DFT results

CoIrMo2 [P4/mmm] was studied in PBEsol, where its E_form equals -0.15 eV per atom.